Simulation summary

Within r2SCAN+rVV10, 121Sb Mössbauer spectroscopy of monoclinic ordered Cs1.5Rb0.5AuSb (#6) is found to have a ⟨δ⟩ relative to InSb of 0.92 mm/s. Within r²SCAN, 121Sb Mössbauer spectroscopy of tetragonal BaPtCuSb2 (#129) is found to have a ⟨δ⟩ relative to InSb of 0.36 mm/s. 121Sb Mössbauer spectroscopy of orthorhombic Ba3Sb4 (#43) was studied in r2SCAN+rVV10, where its ⟨δ⟩ relative to InSb equals -0.17 mm/s. Within r2SCAN+rVV10, 121Sb Mössbauer spectroscopy of monoclinic CoAuSb6 (#12) is found to have a ⟨δ⟩ relative to InSb of -1.53 mm/s. 121Sb Mössbauer spectroscopy of monoclinic Ca3NiSb3 (#12) was studied in r2SCAN+rVV10, where its ⟨δ⟩ relative to InSb equals 0.72 mm/s. Within r2SCAN+rVV10, 121Sb Mössbauer spectroscopy of orthorhombic La5BiSb4 (#71) is found to have a ⟨δ⟩ relative to InSb of 1.06 mm/s. Within r²SCAN, 121Sb Mössbauer spectroscopy of tetragonal SrNiRhSb2 (#129) is found to have a ⟨δ⟩ relative to InSb of 1.48 mm/s. 121Sb Mössbauer spectroscopy of monoclinic La2YSb3 (#12) was studied in r2SCAN+rVV10, where its ⟨δ⟩ relative to InSb equals 1.17 mm/s. Within r²SCAN, 121Sb Mössbauer spectroscopy of rhombohedral Fe3CrSb2(PO4)6 (#146) is found to have a ⟨δ⟩ relative to InSb of -8.26 mm/s. The 121Sb Mössbauer spectrum of ScFeRh2Sb2 (Pmn21) was studied in r²SCAN, where its ⟨δ⟩ relative to InSb equals 1.99 mm/s. Within r²SCAN, 121Sb Mössbauer spectroscopy of tetragonal La2Ni4SnSb3 (#115) is found to have a ⟨δ⟩ relative to InSb of 1.83 mm/s. 121Sb Mössbauer spectroscopy of monoclinic Zr2Rh2BiSb (#6) was studied in r²SCAN, where its ⟨δ⟩ relative to InSb equals 2.50 mm/s. Within r²SCAN, 121Sb Mössbauer spectroscopy of tetragonal Hf2PdSb3 (#115) is found to have a ⟨δ⟩ relative to InSb of 0.73 mm/s.